DFT results

Formula  Space group  Functional  Remark  Result
Cs2BaZnBi2  Pmc21  r2SCAN+rVV10  -  cell volume 496.7 Å³; number of atoms in the cell 12
Nd7Sc8ThO24  Pm  r²SCAN  -  cell volume (40 atoms) 521.2 Å³
Ge2ScBi3Se4Te4  Pmm2  PBE  -  cell volume (Z = 1) 436.7 Å³; volume per atom 31.19 Å³
γ-Fe  -  r²SCAN  not the ground state; doubtful  cell volume (4 atoms) 49.00 Å³
BiInNb6  Pm-3  r²SCAN  -  cell volume (8 atoms) 151.9 Å³
Pu4As3P  Pm-3m  r²SCAN  -  cell volume 200.0 Å³; number of formula units Z 1
Sn3S2Se4  P3m1  optB88-vdW  -  cell volume 235.3 Å³; number of atoms in the cell 9; volume per atom 26.14 Å³
AuIrBa2  R3m  PET-OMat-S (machine-learned potential)  -  cell volume (hexagonal axes, 12 atoms) 465.0 Å³
Pt2FeRe  Pmmm  PET-OMat-S (machine-learned potential)  not the ground state  cell volume 58.05 Å³; number of formula units Z 1
KCuSe  P63/mmc  PET-MAD-S 1.6 (machine-learned potential)  -  cell volume (Z = 2) 145.6 Å³
Ag3LuSb2S6  R3  r2SCAN+rVV10  -  cell volume (hexagonal axes, Z = 3) 925.9 Å³
ordered GaAs0.5Sb0.5  Pmn21  HSE06  -  cell volume (16 atoms) 413.0 Å³; volume per atom 25.81 Å³